Ga₃PdU₂ (space group Cm), along: 0 0 1 by r²SCAN → ideal tensile strength along c 4.60 GPa, tensile strain at the peak stress 8 %